First-principles data

Crystal & Symmetry & System & Theory & Remark & εs \\
\hline
dysprosium oxytelluride & I4/mmm, #139 & - & DFT-HSE06 & - & 22.7 \\
MgGa2SnN4 & I-42m, #121 & - & DFT-PBEsol & doubtful & 10.9 \\
ordered Ga0.5Al1.5O3 & R3, #146 & - & r2SCAN+U & - & 11.0 \\
Ag2SrCdCl6 & R3, #146 & - & DFT-PBEsol & - & 9.3 \\
Na3LiWO5 & P-1, #2 & - & DFT-r2SCAN & - & 10.6 \\
CdSb2 & Pna21 & - & r2SCAN and r2SCAN+rVV10 & - & 13.4 \\
ordered Cs0.25Na0.75Li3GeO4 & I4/m, #87 & - & DFT-r2SCAN & - & 10.4 \\
BeMgCd2Te4 & P-42m, #111 & -0.8% biaxial strain in the (001) plane & DFT-r2SCAN & - & 9.4 \\